Simulation summary

[HSE06 with spin–orbit coupling] trigonal IrSF (P3m1), conduction-band electrons: Seebeck coefficient (1e+18 cm⁻³ doping, 300 K) = -625 μV K⁻¹, Seebeck coefficient (1e+19 cm⁻³ doping, 300 K) = -428 μV K⁻¹, Seebeck coefficient (1e+20 cm⁻³ doping, 300 K) = -241 μV K⁻¹, Seebeck coefficient (1e+21 cm⁻³ doping, 300 K) = -106 μV K⁻¹
[r²SCAN shifted to the HSE06 gap] tetragonal lithium orthoniobate (I4/mmm): computed absorption onset energy minus bandgap = 1.82 eV, absorption threshold for vertical transitions at α = 10 μm⁻¹ = 4.55 eV, α at 589 nm (direct transitions only) = 0.00 per μm, photovoltaic efficiency limit of a 0.5 μm film from direct optical transitions = 0.4 %
[r²SCAN+rVV10] Ba2Zr3S8 (C2/m), at 600 K: κph ∥ a = 1.1 W/(m·K), lattice thermal conductivity along the b axis = 1.2 W/(m·K), κL,c = 1.7 W/(m·K)
[r²SCAN+U shifted to the HSE06 gap] trigonal Ba₃SrMo₂O₉ (P3̄m1): computed absorption onset energy minus bandgap = 0.39 eV, absorption threshold for vertical transitions at α = 10 μm⁻¹ = 1.49 eV, α at 589 nm (direct transitions only) = 2.1 per μm, photovoltaic efficiency limit of a 0.5 μm film from direct optical transitions = 18.6 %
[r2SCAN] Sr2Ag3Au (Cm), (001) surface, ending in SrAu over Ag: E_vac − EF = 2.5 eV
[r²SCAN+rVV10] film of Ni₃Ge(100) on PtS₂(0001) (remark: this method failed a lab check: work of separation): ideal work of separation = 2.34 J m⁻²
[r2SCAN] orthorhombic CaFe₄As₃ (Pnma): max. atomic-sphere spin moment ms = 2.85 Bohr magnetons, mean spin-splitting energy over the uppermost 1 eV of the occupied bands = 0.019 eV, average spin splitting in the lowest 1 eV of unoccupied states = 0.019 eV, largest transport spin polarization = 27 %, relative energy of the lowest-lying non-altermagnetic spin structure (lowest altermagnet taken as zero) = 5.4 meV per magnetic atom
[r2SCAN] SrSe2O5 (P-1), at 300 K: phonon frequency at which cumulative κ_lat reaches 50% of the total = 35 cm^-1, phonon frequency at which cumulative κ_lat reaches 90% of the total = 113 cm^-1
[r2SCAN] orthorhombic Sm₂ThS₅ (Pnma): √⟨u²⟩ per Cartesian component for Sm at 298 K = 0.087 angstrom, √⟨u²⟩ per Cartesian component for Th at 298 K = 0.075 angstrom, √⟨u²⟩ per Cartesian component for S at 298 K = 0.089 angstrom
[r2SCAN] orthorhombic Y₂ZnAl₂ (Immm): reflectance at 450 nm = 44 %, reflectance at 550 nm = 51 %, reflectance at 633 nm = 56 %, reflectance at 650 nm = 56 %
[r2SCAN] PdPt2Bi2 (R-3m), +1% biaxial strain in the (0001) plane: atomic volume = 22 Å3/atom
[r2SCAN] hexagonal Ti₅Si₃N (P6₃/mcm), Oᵢ (q = 0), vs. pure elements, 36 atoms/cell: defect formation energy = -2.0 eV
[r2SCAN] tetragonal La₂NbPt₃Ge₄ (P4̄m2): magnitude of the spin contribution to the niobium magnetic moment in the presence of SOC = 0.15 Bohr magnetons
[r²SCAN+rVV10] rhombohedral Sn₂SeCl₂ (R3̄m), 119Sn Mössbauer effect: chemical isomer shift of tin relative to SnO₂ or CaSnO₃ = 4.10 mm/s, electric quadrupole splitting at the tin nucleus = -0.10 mm/s, EFG Vzz (Sn) = 1.19 ×10²¹ V/m², (Vxx − Vyy)/Vzz at the Sn site = 0.00
[r²SCAN+U, of the electrons alone, at long wavelengths] monoclinic aluminum vanadate (C2/m): optical anisotropy Δn = 0.291, refr. index = 2.170
[r2SCAN] DyMg (Pm-3m), (111) surface, ending in Dy over Mg: E_vac − EF = 2.7 eV
[r2SCAN] tetragonal Ca₂Mg₃ (P4/mmm): color coordinate L* = 88, colour parameter a* = 0.00, b* = 5, CIELAB chroma = 5
[HSE12s] orthorhombic SrCo₂Ga₅ (Immm): atomic volume = 17 Å3/atom
[r2SCAN] tetragonal SrRu₂Ge₂ (I4/mmm): calculated density = 7.50 g cm⁻³, formation energy with respect to competing phases = -101 meV per atom, atomization energy per atom = 4.98 eV atom⁻¹, density of states at the Fermi energy = 0.36 per eV per atom
[r2SCAN] W6Ge (P4/mmm): calculated density = 17.76 g cm⁻³, formation energy with respect to competing phases = 43 meV per atom, atomization energy per atom = 7.34 eV atom⁻¹, density of states at the Fermi energy = 0.35 per eV per atom
[r²SCAN+rVV10 and r²SCAN] TiS2 (R-3m): mean optical dielectric constant = 14.28; vs expt.: TiS2 (P-3m1): electronic permittivity = 13.7 (in the basal plane, infrared reflectivity)
[r2SCAN] trigonal Ti₂Co₃Sn (P3̄m1): C11 = 308 GPa, C12 = 109 GPa, C13 = 93.7 GPa, C33 = 308 GPa, C44 = 91.2 GPa, C14 = 19.2 GPa
[r2SCAN] NbV5Fe6 (Cmmm): shortest V–Fe bond length = 2.52 angstrom, shortest Nb–Fe bond length = 2.60 angstrom
[r2SCAN] tetragonal TiVCr (I4mm): EFG Vzz (Ti) = -1.36 ×10²¹ V/m², (Vxx − Vyy)/Vzz at the Ti site = 0.00, absolute value of the nuclear quadrupole coupling constant of titanium = 8.11 MHz, highest ν_NQR(Ti) = 1.74 MHz, EFG Vzz (V) = 1.29 ×10²¹ V/m², (Vxx − Vyy)/Vzz at the V site = 0.00